DFT results

HSE gives tetragonal CoNiAl2 (space group P4/mmm) a unit cell volume of 45.80 Å³ and a number of formula units Z of 1.

r²SCAN predicts that monoclinic Gd2HfO5 (space group C2/c) has a unit cell volume of 464.0 Å³ and a number of formula units Z of 4.

r²SCAN gives monoclinic HfIr2B2 (space group Cc) a unit cell volume of 239.4 Å³, a number of formula units Z of 4 and a volume per atom of 11.97 Å³.

PET-OMAD-S (machine-learned potential) predicts that K2ZnGeCl6 (space group R3) has a unit cell volume (hexagonal axes) of 918.2 Å³, a number of atoms in the cell of 30 and a volume per atom of 30.61 Å³.

r²SCAN+rVV10 predicts that tetragonal LiBiO2 (space group P4mm) has a unit cell volume (Z = 1) of 56.08 Å³.

PET-OMat-S (machine-learned potential) gives Sr2AgCd (space group P21/m) a unit cell volume of 273.6 Å³, a number of atoms in the cell of 8 and a volume per atom of 34.19 Å³.

LDA predicts that cubic PdAg (space group Pm-3m) has a unit cell volume (2 atoms) of 30.30 Å³.

r²SCAN gives In (space group I4/mmm) a unit cell volume (2 atoms) of 52.70 Å³.